With DD-r2SCANH with spin-orbit coupling, we obtain for TlTiSbO$_{6}$ (P312, no. 149) a minimum direct energy gap less the fundamental gap with the dielectric-dependent hybrid DD-r²SCANH of 0.25 eV.
Calculations on ZnGa$_{2}$S$_{4}$ (P-42m, no. 111) with DD-r2SCANH with spin-orbit coupling yield a minimum direct energy gap less the fundamental gap with the dielectric-dependent hybrid DD-r²SCANH of 0.00 eV.